formula, symmetry, theory, remark, result
LiLuRhSb, F-43m, r2SCAN+rVV10, -, calculated direct band gap 1.110 eV
GaPSiTe, P3m1, HSE06+D3(BJ), -, calculated direct band gap 1.129 eV
C10Br8N2, "P2_1/c, #14", HSE06+D3(BJ), -, calculated direct band gap 3.452 eV; directionally averaged hole effective mass (harmonic mean) 3.484 m₀
CSi9, "Imm2, #44", HSE06, doubtful, calculated direct band gap 0.408 eV